First-principles data

gamma-indium(III) selenide [#169]
functional: PET-OMat-S (machine-learned potential)
unit-cell volume (Z = 6): 935.2 Å³